Simulation summary

| Compound | Symmetry | Method | Remark | Result |
|---|---|---|---|---|
| CaScAgIn | F-43m | r²SCAN | - | ε1 at 633 nm -0.90; dielectric loss factor ε″ at 633 nm wavelength 12 |
| Mo3Ge/GaAs (100) metal-semiconductor junction | - | r2SCAN with HSE06 band edges | this method failed its lab check | barrier height ΦBn 0.62 eV; barrier height ΦBp 0.61 eV |
| TaNiAu2 | P4mm | r²SCAN | - | reflectance (λ = 450 nm) 44 %; reflectance (λ = 550 nm) 60 %; reflectance (λ = 633 nm) 67 %; reflectance (λ = 650 nm) 68 % |
| RbPaH2Cl8 | P-1 | r2SCAN+rVV10 | - | formation enthalpy -1.72 eV/atom |